First-principles data

As2GaIn (Cm) was studied in PBE, where its volume of the conventional unit cell equals 213.5 Å³ and its number of formula units Z equals 2.
FeGa (Pm-3m) was studied in PET-OMat-S (machine-learned potential), where its cell volume (Z = 1) equals 24.23 Å³.
AgAu2In3 (R3m) was studied in PET-OMAD-S (machine-learned potential), where its cell volume V (hexagonal axes) equals 403.8 Å³ and its number of atoms in the cell equals 18.
Ni(C2H3N)2Br2·4H2O (P2_1/c) was studied in r²SCAN+rVV10, where its conventional cell volume (54 atoms) equals 602.6 Å³.
Ag2Se4SiSr (I222) was studied in r2SCAN, where its conventional cell volume equals 402.7 Å³ and its number of atoms in the cell equals 16.
Within r2SCAN, K2O6PuSc (Fm-3m) is found to have a unit cell volume (Z = 4) of 557.2 Å³.
Ag3Bi2Cs3 (Cmce) was studied in r2SCAN, where its unit-cell volume (32 atoms) equals 1352 Å³.
Within HSE06+D3, IInTe (Pnnm) is found to have a conventional cell volume of 432.1 Å³ and a number of atoms in the cell of 12.
Within MACE-MPA-0 (machine-learned potential), AsBa2P2Pd4Sb (I4mm) is found to have a unit cell volume of 454.9 Å³ and a number of formula units Z of 2.
Within MACE-MPA-0+D3(BJ) (machine-learned potential), carbon oxysulfide (COS) (R3m) is found to have a unit cell volume (hexagonal axes) of 209.2 Å³ and a number of formula units Z of 3.
MgMnO6V2 (C2/c) was studied in r²SCAN+U, where its unit cell volume equals 460.8 Å³ and its number of atoms in the cell equals 40.
Within r²SCAN+D3(BJ), ClI5Zr2 (Amm2) is found to have a unit cell volume of 599.8 Å³, a number of formula units Z of 2 and a volume per atom of 37.49 Å³.
Within PET-OMat-S (machine-learned potential), C49 hafnium disilicide (Cmcm) is found to have a unit cell volume of 197.1 Å³, a number of formula units Z of 4 and a volume per atom of 16.42 Å³.
Within r²SCAN+rVV10, rock-salt SrTe (Fm-3m) is found to have a conventional cell volume of 296.2 Å³, a number of formula units Z of 4 and a volume per atom of 37.03 Å³.
Within r2SCAN, MnCo4 (I4/m) is found to have a cell volume of 114.5 Å³ and a number of formula units Z of 2.
Within r2SCAN, BIn3N2P2 (P3m1) is found to have a unit cell volume of 136.5 Å³ and a number of atoms in the cell of 8.
Within r2SCAN, Pt3Sn3Th2Zr (Imm2) is found to have a unit-cell volume of 444.1 Å³ and a number of atoms in the cell of 18.
AsO4V (P2_12_12) was studied in r²SCAN+U, where its cell volume V equals 115.1 Å³ and its number of formula units Z equals 2.
AgNO3 (R-3c) was studied in PBEsol, where its volume of the unit cell (hexagonal axes) equals 384.7 Å³, its number of formula units Z equals 6 and its volume per atom equals 12.82 Å³.
AsIn4Sb3 (P-4m2) was studied in r2SCAN, where its unit-cell volume equals 268.0 Å³ and its number of atoms in the cell equals 8.
Within r2SCAN, wurtzite BeO (P63mc) is found to have a conventional cell volume of 27.51 Å³ and a number of atoms in the cell of 4.
RbClO4 (I-42m) was studied in rev-vdW-DF2, where its cell volume V equals 230.8 Å³, its number of atoms in the cell equals 12 and its volume per atom equals 19.23 Å³.
Within PBEsol, antifluorite dirhodium phosphide is found to have a unit-cell volume (Z = 4) of 166.8 Å³.
Within SOGGA, As2Cs2K2Zn (R-3m) is found to have a cell volume (hexagonal axes) of 823.1 Å³ and a number of formula units Z of 3.